Calculations on a Hf$_{13}$S$_{24}$(001) slab (P$\bar{1}$, no. 2) (S (out of 4 S) termination above a half layer of Hf, 3 S (out of 4 S), 2 Hf, 4 S, 2 Hf, 4 S and 3 Hf) with r²SCAN yield an electron work function of 4.71 eV.
Calculations on a HfNbGe(001) slab (Pnma, no. 62) with r²SCAN yield an electron work function of 4.09 eV.
Calculations on the (221) surface of L12 NiPt3 (Pm-3m) with r²SCAN yield an electron work function of 5.18 eV.
Calculations on a Mg$_{3}$MnNi$_{2}$(100) slab (Fd$\bar{3}$m, no. 227) (a half layer of Mn termination above 2 Ni) with r²SCAN yield an electron work function of 3.98 eV.
Calculations on the (213) surface of Pd2CuGa (I4/mmm) with GGA-PBEsol yield an electron work function of 4.68 eV.
With r²SCAN, we obtain for a Mn$_{2}$Pd$_{4}$InSb(01$\bar{1}$8) slab (R$\bar{3}$m, no. 166) an electron work function of 4.46 eV.
Calculations on the (11-20) surface of ErMgPd (P-62m) (ending in Mg over 2 Er) with r²SCAN yield an electron work function of 3.13 eV.
With r²SCAN, we obtain for a Ca$_{2}$HoZn$_{3}$(111) slab (P4/mmm, no. 123) an electron work function of 3.10 eV.